Within r2SCAN, Y4AlSi3 (Pmm2, orthorhombic) is found to have a real relative permittivity (n² − k²) at 633 nm of 6.9 and an absorptive part ε2 of the complex permittivity for 633 nm light of 13.
zinc-blende CdSe (F-43m) was studied in derived from AFQMC on cohesion (with the RPA's size correction), where its correlation energy contribution to cohesion equals 1.03 eV per atom.
Gd3Si5 on InGaP2(001) was studied in r2SCAN, where its interfacial energy equals -0.33 J/m2.
Ni2GaAl3O8 (P4_122, tetragonal) was studied in r2SCAN, where its calculated density equals 4.98 g/cc, its energy relative to competing phases equals -14 meV per atom and its cohesive energy per atom equals 5.77 eV per atom.
TlCaLaBr6 (P-31c, trigonal) was studied in r2SCAN+rVV10, where its formation energy per atom equals -1.95 eV per atom.
Within r2SCAN + SOC, Ag3BiS3 (R3c, rhombohedral) (remark: The undoped crystal's own electrons and holes change the coefficient by 10 μV/K or more up to 10¹⁸ per cm³ at 900 K, and the second set's often at heavier doping and lower temperature too. Those values hang on the gap, and on giving electrons and holes the same relaxation time. r2SCAN usually makes a gap too narrow. HSE06 gives these bands a gap of 1.28 eV) is found to have an undoped a-axis Seebeck coefficient at 600 K of 253 μV/K, an undoped a-axis Seebeck coefficient at 900 K of 250 μV/K, an intrinsic Seebeck coefficient along the c axis at 600 K of -178 μV/K and an intrinsic Seebeck coefficient along the c axis at 900 K of -139 μV/K.
Within r2SCAN, PdPtSi2 (Pmn21) is found to have a V/N of 14.9 Å³ per atom.
Within PBEsol, TaW2 (P6_3/mmc, hexagonal) is found to have an incompressibility of 269 GPa.
Within PBEsol, Zr2TiNbN4 (P-6m2, hexagonal) is found to have a density of states within about 0.2 eV of the Fermi energy of 0.410 states/eV per atom, a Hill shear modulus of 153.3 GPa, a modulus of elasticity (Hill average) of 390.1 GPa, an elastic stiffness constant C11 of 518.2 GPa, an elastic stiffness constant C12 of 169.0 GPa and an elastic stiffness constant C13 of 152.8 GPa.
Within r2SCAN, Y2ScCu4Si4 (Immm, orthorhombic) is found to have a formation energy per atom of -0.65 eV per atom.
Hole carriers in Pb2Bi2Se5 (P-3m1, trigonal) was studied in HSE06 + SOC, where its thermopower at 600 K for a doping level of 1e+18 cm⁻³ equals 226 μV/K, its thermopower at 600 K for a doping level of 1e+19 cm⁻³ equals 399 μV/K, its thermopower at 600 K for a doping level of 1e+20 cm⁻³ equals 246 μV/K and its thermopower at 600 K for a doping level of 1e+21 cm⁻³ equals 93 μV/K.
Within PBEsol, HfNb2C3 (P-3m1, trigonal) is found to have a formation energy per atom of -0.77 eV per atom.
V4MoRh5 (P4/mmm, tetragonal) was studied in r2SCAN-L, where its density of states within about 0.4 eV of the Fermi energy equals 1.025 states/eV per atom.
Within r2SCAN, Sr8Zr2Ta19Fe14Co2Ir5Ge5Sb16S8 (Imm2, orthorhombic) is found to have a net magnetic moment μ of 0.00 Bohr magnetons per atom.
Within HSE06, V3WS6 (P6_322, hexagonal) is found to have a theoretical minimum direct energy gap of 0.65 eV.
Nb5Si3 (I4/mcm, tetragonal) (at 12 gigapascals) was studied in r2SCAN, where its density of states within about 0.4 eV of the Fermi energy equals 0.376 states/eV per atom.
Rb2OsBr4F2 (C2/m, monoclinic) was studied in r2SCAN+rVV10 shifted to the HSE06 gap, where its theoretical onset energy in excess of the band gap Eg equals 0.94 eV, its direct absorption onset at α = 10 μm⁻¹ equals 3.18 eV, its direct-transition absorption coefficient α(589 nm) equals 0.00 per μm and its ideal PCE at 0.5 μm absorber thickness (direct transitions only) equals 4.6 %.
Within r2SCAN+D3(BJ), S substituting for Se (site 2 of 4) in 6R-TaSe2 (R3m) (1 in 16) is found to have a substitution energy E_sub of -0.64 eV.
Within MS-PBEl, YZr4O9 (P1, triclinic) (at 7.5 gigapascals) is found to have a density of states within about 0.4 eV of the Fermi energy of 0.270 states/eV per atom.
Within r2SCAN, Sr2CuAu6Al (C2/m) is found to have a V/N of 22.8 Å³ per atom.
Y2ScAu3 (P4/mmm, tetragonal) was studied in r2SCAN, where its CIE L* equals 67, its CIE 1976 a* coordinate equals 10, its b* value equals 10 and its chroma in the CIE L*a*b* colour space equals 14.
Within HSE06, VNb2CN2 (Amm2, orthorhombic) is found to have a theoretical band gap Eg of 0.00 eV.
Within r2SCAN, Cs3Sr2CeO6 (C2/m) is found to have a Ce local moment of 0.03 μB.
Migration of the O interstitial in diamond-cubic Si (neutral charge state) was studied in CCSD(T) embedded in RPA+ (remark: At the highest saddle the closed shell isn't the lowest electronic state; In earlier runs, with structures that HSE06 relaxed itself, its barrier was 2.77 eV, so r2SCAN's may not suit this or the later methods; The program warned of gap_may_close), where its 3D migration barrier equals 2.67 eV.